Computed values

When monolayer PtTe2 stacked on monolayer WTeS is calculated with r²SCAN+rVV10, the binding energy is 16.28 meV/Å², the spacing is 3.531 Å and the interface dipole is -0.136 eV.